Computed values

Task: estimate the rVV10 result for Mn4Al2InGa (No. 123) ((1+1) SL).
Answer: net magnetic moment μ 1.19 Bohr magnetons per atom

Q: What does r²SCAN+rVV10 give for SnVO3F (No. 31) (remark: the magnetic order is undecided)?
A: The net magnetic moment μ is 0.33 Bohr magnetons per atom.

Q: What does PBEsol give for CoRuNiAl (P4/mmm) (2 + 2 superlattice)?
A: The net magnetic moment μ is 0.36 Bohr magnetons per atom.

Task: estimate the r2SCAN result for Y2AlS (No. 63).
Answer: net magnetic moment μ 0.00 Bohr magnetons per atom

Task: estimate the r²SCAN+U result for CsNa2CeI6 (No. 146).
Answer: net magnetic moment μ 0.10 Bohr magnetons per atom

Task: estimate the LAK result for YMnO3 (P63cm).
Answer: net magnetic moment μ 0.27 Bohr magnetons per atom
Experimentally, YMnO3 (hexagonal, P63cm) has a saturation moment per atom of 0.04 μB (in a saturating field, average per Mn over oxygen-deficient strained film on Al2O3 with coexisting ferromagnetic and antiferromagnetic regions, SQUID magnetometry).

Q: What does r²SCAN+rVV10 give for CsAgCuVTe4 (No. 40)?
A: The net magnetic moment μ is 0.00 Bohr magnetons per atom.

Task: estimate the r²SCAN+rVV10 result for B6Sb (No. 166).
Answer: net magnetic moment μ 0.00 Bohr magnetons per atom

Task: estimate the r²SCAN+rVV10 result for Cs2Hg2UTe4 (No. 10).
Answer: net magnetic moment μ 0.22 Bohr magnetons per atom

Q: What does PBEsol give for Rb2VF4 (No. 139) (all spins aligned parallel)?
A: The net magnetic moment μ is 0.43 Bohr magnetons per atom.

Q: What does r2SCAN give for Y2CrAuC (No. 123)?
A: The net magnetic moment μ is 0.51 Bohr magnetons per atom.

Q: What does r2SCAN give for Ca2RhO4 (No. 65)?
A: The net magnetic moment μ is 0.00 Bohr magnetons per atom.

Q: What does r2SCAN give for Ba4LaSn3O12 (No. 229)?
A: The net magnetic moment μ is 0.05 Bohr magnetons per atom.

Task: estimate the HSE06 result for Cu2SiS3 (No. 36).
Answer: net magnetic moment μ 0.00 Bohr magnetons per atom

Task: estimate the r2SCAN result for CeCdZr3N6 (No. 36).
Answer: net magnetic moment μ 0.00 Bohr magnetons per atom

Q: What does r2SCAN give for Rb3HfSbO6 (No. 167)?
A: The net magnetic moment μ is 0.00 Bohr magnetons per atom.

Q: What does r²SCAN+rVV10 give for CdTh3Pa2Te4 (No. 123)?
A: The net magnetic moment μ is 0.00 Bohr magnetons per atom.

Q: What does HSE06 give for BaMgO2 (No. 152)?
A: The net magnetic moment μ is 0.00 Bohr magnetons per atom.

Task: estimate the PBEsol result for the (110) Tl2ReCl2Br4 surface (No. 12) (11.5 Å thick) (remark: not the ground state).
Answer: net magnetic moment μ 0.33 Bohr magnetons per atom

Task: estimate the r2SCAN result for Sr2CoRhIn4 (No. 38).
Answer: net magnetic moment μ 0.16 Bohr magnetons per atom

Q: What does MS2 give for MgCdMn4Te6 (No. 156) (keeping the MgCdZn4Te6 lattice)?
A: The net magnetic moment μ is 1.67 Bohr magnetons per atom.

Task: estimate the r2SCAN result for NiRhCu3 (Cc).
Answer: net magnetic moment μ 0.15 Bohr magnetons per atom

Task: estimate the r2SCAN result for Ca2NiCoN2 (P42/mnm).
Answer: net magnetic moment μ 0.17 Bohr magnetons per atom

Task: estimate the r2SCAN result for Sr7Mg16CdO24 (No. 42).
Answer: net magnetic moment μ 0.00 Bohr magnetons per atom